Q: What does r2SCAN+rVV10 give for BaGaAlS4 (No. 125) (at 300 kelvin)?
A: The median free path (heat carriers) is 17 nm, the median speed (heat carriers) is 2.4 km/s and the median lifetime (heat carriers) is 8.3 ps.